Calculated properties

[r²SCAN+D3(BJ)] LaOBr [P4/nmm]: cell volume V (Z = 2) = 127.2 Å³
[HSE06] hexagonal Ti3GaN2 [P6_3/mmc]: cell volume V = 139.1 Å³, number of atoms in the cell = 12, volume per atom = 11.59 Å³
[r2SCAN] A15 Mo3Ge: cell volume V = 120.6 Å³, number of atoms in the cell = 8
[vdW-DF3-opt2] orthorhombic TaTi3Co2 [Fmm2]: cell volume V = 348.8 Å³, number of atoms in the cell = 24
[HSE06] monoclinic CsRb5Au4I2 [C2]: cell volume V (24 atoms) = 1174 Å³
[PBE] trigonal SrAl2Ge2 [P-3m1]: cell volume V (Z = 1) = 117.7 Å³
[PET-OMATPES (a learned potential that was trained on r²SCAN), at its own relaxed structure and not DFT's] tetragonal Nb5Ge3 [I4/mcm]: cell volume V (Z = 4) = 538.2 Å³, volume per atom = 16.82 Å³
[r2SCAN] monoclinic LiVO2(OH)2 [P2_1]: cell volume V = 213.4 Å³, number of formula units Z = 2
[r2SCAN] Y3InAlN5 [Cm]: cell volume V (20 atoms) = 278.0 Å³, volume per atom = 13.90 Å³
[r2SCAN] Re3Ge [I4/mmm]: cell volume V = 116.8 Å³, number of formula units Z = 2
[HSE06] monoclinic NiTi2NbN5 [Cm]: cell volume V (Z = 2) = 194.9 Å³, volume per atom = 10.83 Å³
[PET-OMat-S (machine-learned potential)] orthorhombic Co4NiAg3 [Cmmm]: cell volume V = 216.6 Å³, number of formula units Z = 2
[r²SCAN+rVV10] trigonal AgCrP2Se6 [P-31c]: cell volume V = 467.0 Å³, number of formula units Z = 2
[HSE06] orthorhombic HfTaZn [Fmmm]: cell volume V = 431.8 Å³, number of atoms in the cell = 24
[r²SCAN+rVV10] Sc3In2Te6 [C2/m]: cell volume V = 677.6 Å³, number of formula units Z = 2
[MS2] Sc8YInN10 [P-1]: cell volume V (20 atoms) = 237.9 Å³